Task: estimate the DFT (r2SCAN) result for La$_2$CuPN (space group P2$_1$/m).
Answer: mean Bader basin volume (La) 21.9 Å³, mean Bader basin volume (Cu) 14.6 Å³, mean Bader basin volume (P) 27.2 Å³ and mean Bader basin volume (N) 14.7 Å³

Q: What does DFT (r2SCAN) give for a neutral missing Zr atom in Zr$_5$ZnSn$_3$ (space group P6$_3$/mcm) (Wyckoff 4d, x = 1/3, y = 2/3, z = 0, zirconium-rich growth)?
A: The unrelaxed formation energy is 2.52 eV and the change of net moment is 0.0 μB.

Q: What does r²SCAN+rVV10 give for Cs$_4$V$_2$O$_3$S$_4$ (space group Pnma)?
A: The energy above hull is 0.0 meV/atom, the cohesive energy is 4.50 eV/atom and the density is 3.80 g/cm³.

Q: What does r²SCAN+rVV10 give for K$_2$CuVSe$_4$ (space group Fddd)?
A: The field gradient Vzz (Se) is -7.50 ×10²¹ V/m² and the field gradient's asymmetry (Se) is 0.87.

Task: estimate the r²SCAN+U result for Ni$_7$MnO$_8$ (space group Fm-3m).
Answer: volume 9.4 Å³/atom

Q: What does DFT (r2SCAN) give for BeSnAsP (space group I2$_1$2$_1$2$_1$) (300 K)?
A: The lattice thermal conductivity is 25 W/(m K), the isotopically pure lattice thermal conductivity is 27 W/(m K), the lattice thermal conductivity in 100 nm grains is 7.3 W/(m K), the lattice thermal diffusivity is 15 mm²/s, the isochoric heat capacity is 1.67 MJ/(m³ K) and the heat capacity weighted anharmonic linewidth percent of frequency is 0.37.

Q: What does r²SCAN+rVV10 give for GaClF$_2$(001) (space group P-1) (atoms: as cut)?
A: The surface semilocal ionisation energy is 8.16 eV and the surface semilocal electron affinity is 4.52 eV.

Task: estimate the DFT (r2SCAN) result for Mg$_3$Hf$_2$TaN$_6$(100) (space group C2/m) (t$_{film}$ = 13.3 Å).
Answer: density of states within about 0.2 eV of the Fermi level 0.137 states/eV per atom